DFT-r2SCAN gives CuNi3 (I4/mmm, tetragonal) a plasma energy of 5.90 eV, a v_F,rms of 4.04 ×10⁵ m/s, a resistivity–mean free path product (ρλ) of 8.20 ×10⁻¹⁶ Ω m², a minimum plasma frequency of 5.80 eV, a highest plasma frequency ω_p in any direction of 5.96 eV and an electrical resistivity times electron mean free path (ρ·λ) for transport along the best axis of 7.78 ×10⁻¹⁶ Ω m².
DFT-r2SCAN predicts that Y2ZrN3 (I4/mmm) has a visible transmittance T_vis at a film thickness of 10 nm of 91 %, a hyperbolic bandwidth of 0.00 eV and a ⟨ε_2^inter⟩ (800–2500 nm) of 0.49.
DFT-r2SCAN predicts that GeRuZr (Ima2, orthorhombic) has a minimum ruthenium–germanium bond distance d_min of 2.51 angstrom and a minimum zirconium–germanium bond distance d_min of 2.74 angstrom.
vdW-DF-cx gives a two-dimensional crystal of HISeZr (bilayer, 180° twist, Se on top of H) (remark: doubtful) an E_vac − E_CBM of 2.67 eV.
r2SCAN+rVV10 gives alpha-bismuth monoiodide (C2/m, monoclinic) a ΔE_f of -0.33 eV atom⁻¹.
DFT-r2SCAN gives Ta2NiAl3 (R-3m) an interband ε_2 at 0.5 eV of 53, an interband ε_2 at 0.75 eV of 28, an interband ε_2 at 1 eV of 32, an interband ε_2 at 1.25 eV of 30, an interband ε_2 at 1.5 eV of 27 and an interband ε_2 at 2 eV of 20.
SevenNet-l3i5 (machine-learned potential) gives CsS2Sc (P6_3/mmc, hexagonal) a lowest optical phonon frequency at Γ (imaginary shown as negative) of 43.51 1/cm.
DFT-r2SCAN predicts that Mg8GaAl2 (Immm) (remark: metallic, and in good metals electrons carry most of the heat) has a K/G of 2.25, a speed of sound (longitudinal) of 5.72 km s⁻¹, a sound velocity v_T (shear mode) of 3.02 km s⁻¹, a mean acoustic wave velocity of 3.38 km s⁻¹, a θ_Debye of 365 K and a minimum phonon thermal conductivity of 0.86 W/m·K.
DFT-r2SCAN predicts that GdCoOsSi2 (I-4m2) has an absolute local spin moment on Gd including SOC of 7.05 μB.
r2SCAN+rVV10 predicts that N5Rb (Pmmn, orthorhombic) has an energy above the convex hull of 20 meV/atom, a cohesive energy of 4.29 eV atom⁻¹ and a theoretical density of 2.32 g/cc.
r2SCAN+rVV10 predicts that CuF2I2Tl2 (P-1, triclinic) has an energy above the convex hull of 24 meV/atom, a cohesive energy of 3.13 eV atom⁻¹, a theoretical density of 7.07 g/cc and a SOC-corrected formation energy of -1.144 eV atom⁻¹.
DFT-HSE06 gives NiSiTa (F-43m, cubic) ((001)-plane biaxial strain: +2%) a lowest optical phonon frequency at Γ (imaginary shown as negative) of 224.3 1/cm.
DFT-r2SCAN predicts that CdF6RbRh (Imma, orthorhombic) has a V_zz(Rh) of 7.05 ×10²¹ V/m² and an electric field gradient asymmetry η at the rhodium nucleus of 0.07.
DFT-r2SCAN gives lanthanum dioxycarbonate (C2/c, monoclinic) a K/G of 2.38, a speed of sound (longitudinal) of 5.85 km s⁻¹, a sound velocity v_T (shear mode) of 3.04 km s⁻¹, a mean acoustic wave velocity of 3.40 km s⁻¹, a θ_Debye of 416 K and a minimum phonon thermal conductivity of 1.1 W/m·K.
DFT-r2SCAN predicts that InMg3Ni4 (P4/mmm, tetragonal) has a Ni 3d partial density of states at the Fermi level per eV per Ni atom of 0.61, an In 5s partial density of states at the Fermi level per eV per In atom of 0.054 and an In 5p partial density of states at the Fermi level per eV per In atom of 0.45.
DFT-HSE06 gives AlAs5Ga6N2 (Cm, monoclinic) a theoretical minimum direct band gap of 0.870 eV.
derived from AMSET without the carriers' screening of phonons (r2SCAN's bands fitted to HSE06's, with spin-orbit coupling), and from the phonons' Boltzmann equation (r2SCAN+rVV10) gives Cd2Te3Zn (Cc, monoclinic) a p-type zT_max at 600 K with κ_lat extrapolated from 300 K of 0.339.
r2SCAN+rVV10 predicts that indium(I) chloride (Cmcm, orthorhombic) has a V_zz(In) of -6.66 ×10²¹ V/m², an electric field gradient asymmetry η at the indium nucleus of 0.62, an In quadrupolar coupling magnitude of 124 MHz, a highest-frequency In NQR line of 20.0 MHz, a V_zz(Cl) of -0.91 ×10²¹ V/m² and an electric field gradient asymmetry η at the chlorine nucleus of 0.69.
DFT-r2SCAN predicts that Ba2Pd4GaSn (P-3m1) has a minimum palladium–gallium bond distance d_min of 2.65 angstrom, a minimum palladium–tin bond distance d_min of 2.67 angstrom and a minimum barium–palladium bond distance d_min of 3.18 angstrom.
DFT-PBEsol predicts that SnGeHgO2Cl2 (Cm) (remark: doubtful) has a ⟨d_NN⟩ of 2.283 angstrom, a cell length a of 11.89 angstrom, a unit-cell edge length b of 3.663 angstrom, a cell parameter along the c axis of 8.228 angstrom and an average distance from the Ge site to its 3 nearest neighbors of 2.105 angstrom.
DFT-r2SCAN gives FeGa2Se4 (P-42m, tetragonal) (T/K = 600) a phonon thermal conductivity (κ_ph) of 5.1 W/m·K, an isotope-pure lattice thermal conductivity (LTC) of 5.2 W/m·K, a lattice thermal conductivity including grain-boundary scattering (100 nm grains) of 3.2 W/m·K, a thermal diffusivity of the lattice of 3.1 mm²/s, an isochoric volumetric heat capacity of 1.68 MJ/(m³ K) and a heat-capacity-weighted phonon–phonon linewidth in per cent of frequency of 1.6.
DFT-r2SCAN predicts that Ba3Ag2Sn4 (C2/m) has a number of 5p electrons per barium atom in filled states of 6.0, a barycentre of the filled part of the Ba 5p band referenced to the Fermi energy of -13.85 eV, a number of 4d electrons per silver atom in filled states of 9.8, a barycentre of the filled part of the Ag 4d band referenced to the Fermi energy of -4.81 eV, a number of 5s electrons per tin atom in filled states of 1.6 and a barycentre of the filled part of the Sn 5s band referenced to the Fermi energy of -7.15 eV.
WC predicts that Ti2N2S (I4/mmm) has a lowest optical phonon frequency at Γ (imaginary shown as negative) of 69.22 1/cm.
DFT-r2SCAN gives Bi3O6Sc (P2_1/c, monoclinic) an effective longitudinal optical phonon frequency of 47 meV.